First-principles data

| compound | space group | theory | Im ε_inter at ħω = 0.5 eV | Im ε_inter at ħω = 0.75 eV | Im ε_inter at ħω = 1 eV | Im ε_inter at ħω = 1.25 eV | Im ε_inter at ħω = 1.5 eV | Im ε_inter at ħω = 2 eV |
|---|---|---|---|---|---|---|---|---|
| tetragonal Nb4NiB | P4/mcc | r²SCAN | 107 | 93 | 64 | 46 | 36 | 27 |